First-principles data

[N12-SX] Bi2S2Se (R-3m) (remark: doubtful): harmonic mean of the directional hole effective masses = 0.627 m₀
[r2SCAN meta-GGA] CsAgCdTe2 (I-4m2, no. 119): harmonic mean of the directional hole effective masses = 0.483 m₀
[HLE17] Ga2Al4P3As3 (P3m1, no. 156): harmonic mean of the directional hole effective masses = 0.362 m₀
[SCAN] Li3NbS2Se2 (Cmm2), +0.8% biaxial strain in the (100) plane (remark: doubtful): harmonic mean of the directional hole effective masses = 1.916 m₀
[GLLB-SC] HgZn2S3 (P63mc): harmonic mean of the directional hole effective masses = 0.463 m₀
[optPBE-vdW] CaPb2SnTe4 (P2/m, no. 10) (remark: doubtful): harmonic mean of the directional hole effective masses = 0.109 m₀
[N12] In4Te2SeS (R3m, no. 160): harmonic mean of the directional hole effective masses = 0.163 m₀
[DFT-LDA] open-framework Si (Si24) (Cmcm), +1.6% uniaxial strain along [001]: harmonic mean of the directional hole effective masses = 0.292 m₀; vs experiment: unstrained Si (Fd-3m): hole mass 0.49 m_e (300 K)
[SCAN+rVV10] potassium azide (R-3m, no. 166): harmonic mean of the directional hole effective masses = 2.158 m₀
[DFT (PBEsol)] Mg2CdZn2Se5 (I-4m2), +3.6% uniaxial strain along [100]: harmonic mean of the directional hole effective masses = 0.354 m₀, strain energy per atom = 5.150 meV atom⁻¹, axial stress under uniaxial loading (tensile positive) = 1.870 GPa
[mBJ] YScV2O8 (I-4m2, no. 119): harmonic mean of the directional hole effective masses = 5.186 m₀
[r2SCAN meta-GGA] Cs2SrCaH6 (Fm-3m, no. 225): harmonic mean of the directional hole effective masses = 0.984 m₀